Calculations on Sn-119 Mossbauer data on Ca4Au3Sn (space group Pmm2) with r2SCAN yield a Sn Mössbauer isomer shift with respect to CaSnO3 or SnO2 of 2.03 mm/s, a Mössbauer quadrupole splitting of tin of -1.11 mm/s, an electric field gradient V_zz at Sn of 13.1 ×10²¹ V/m² and an electric field gradient asymmetry η at the tin nucleus of 0.39. Calculations on the 119Sn Mössbauer spectrum of Ti6SnSb (space group Amm2) with r2SCAN yield a Sn Mössbauer isomer shift with respect to CaSnO3 or SnO2 of 1.51 mm/s, a Mössbauer quadrupole splitting of tin of -0.25 mm/s, an electric field gradient V_zz at Sn of 2.87 ×10²¹ V/m² and an electric field gradient asymmetry η at the tin nucleus of 0.67.